Calculated properties

Calculations on monoclinic Pt2 Rh1 Zn1 (space group C2/m, No. 12) with vdW-DF2 yield a unit cell volume of 129.9 Å³, a number of formula units Z of 2 and a volume per atom of 16.24 Å³.

Calculations on monoclinic Bi1 S6 Sn3 (space group P2₁/m, No. 11) with r2SCAN+rVV10 yield a unit cell volume (Z = 2) of 489.2 Å³.

With r²SCAN, we obtain for primitive-mixed CuAu copper zinc tin sulphide a unit cell volume (Z = 1) of 158.5 Å³.

With GGA-PBEsol, we obtain for TiTa2NbCo8 (space group P3m1) a unit cell volume of 144.8 Å³ and a number of atoms in the cell of 12.

Calculations on Ru2B3 (space group P63/mmc) with r²SCAN yield a unit cell volume (Z = 2) of 93.54 Å³.

Calculations on KNaWCl6 (space group P-31c) with r2SCAN+U+rVV10 yield a unit cell volume of 509.0 Å³, a number of formula units Z of 2 and a volume per atom of 28.28 Å³.

With r²SCAN, we obtain for monoclinic As2 Hf6 S1 (space group C2/m, No. 12) a unit cell volume of 346.5 Å³ and a number of formula units Z of 2.

Calculations on rock-salt GeSe (space group Fm-3m) with GGA-PBEsol yield a unit cell volume (Z = 4) of 171.6 Å³.

Calculations on tetragonal Al3 Cu1 Ir1 Ni1 (space group P4mm, No. 99) with r²SCAN yield a unit cell volume of 76.15 Å³ and a number of formula units Z of 1.

With PET-OMAD-S (machine-learned potential), we obtain for orthorhombic scandium sesquitelluride (space group Fddd, No. 70) a unit cell volume of 2284 Å³ and a number of atoms in the cell of 80.

Calculations on cubic Nb1 V1 W1 Zr1 (space group F4̄3m, No. 216) with r²SCAN yield a unit cell volume of 273.5 Å³ and a number of atoms in the cell of 16.

With r2SCAN+U, we obtain for orthorhombic Fe1 Li1 O4 V1 (space group Imma, No. 74) a unit cell volume of 279.2 Å³, a number of formula units Z of 4 and a volume per atom of 9.970 Å³.

Calculations on tetragonal Mg5 S1 Se4 (space group I4/mmm, No. 139) with r²SCAN yield a unit cell volume of 398.5 Å³ and a number of formula units Z of 2.

With GGA-PBEsol, we obtain for rhombohedral Co1 Si4 V3 (space group R3, No. 146) a unit cell volume (hexagonal axes) of 297.1 Å³, a number of formula units Z of 3 and a volume per atom of 12.38 Å³.

With r2SCAN+U, we obtain for rhombohedral Mn2 O6 Ru1 Ti1 (space group R3, No. 146) a unit cell volume (hexagonal axes) of 327.0 Å³, a number of atoms in the cell of 30 and a volume per atom of 10.90 Å³.

Calculations on monoclinic Mo1 O7 Te2 (space group P2₁/c, No. 14) with r2SCAN+rVV10 yield a unit cell volume (Z = 4) of 574.0 Å³.

With r²SCAN, we obtain for Cs2KCrF6 (space group Fm-3m) a unit cell volume (40 atoms) of 726.3 Å³.

With GFN1-xTB (tight binding), we obtain for orthorhombic Al1 As1 B3 P3 (space group Amm2, No. 38) a unit cell volume of 233.8 Å³, a number of formula units Z of 2 and a volume per atom of 14.61 Å³.

Calculations on cubic Th1 Tl3 (space group Pm3̄m, No. 221) with r²SCAN yield a unit cell volume (4 atoms) of 111.0 Å³.

Calculations on tetragonal B2 C2 Y1 (space group I4/mcm, No. 140) with PET-OMAD-S (machine-learned potential) yield a unit cell volume (20 atoms) of 199.3 Å³.

With GGA-PBE, we obtain for hexagonal Co3 Hf1 Si2 (space group P6/mmm, No. 191) a unit cell volume (Z = 1) of 76.44 Å³ and a volume per atom of 12.74 Å³.

Calculations on orthorhombic Al1 Mn2 Pt5 (space group Pbam, No. 55) with r²SCAN yield a unit cell volume (16 atoms) of 236.5 Å³.

With SevenNet-l3i5 (machine-learned potential), we obtain for tetragonal In2 O6 Sn3 (space group I4/mmm, No. 139) (remark: doubtful: it relaxed to a cell whose proportions differ from the given one's by over 8%) a unit cell volume (22 atoms) of 342.5 Å³ and a volume per atom of 15.57 Å³.

Calculations on tetragonal Fe1 S4 Ti4 (space group I4/m, No. 87) with PET-OMat-S (machine-learned potential) yield a unit cell volume (Z = 2) of 285.9 Å³.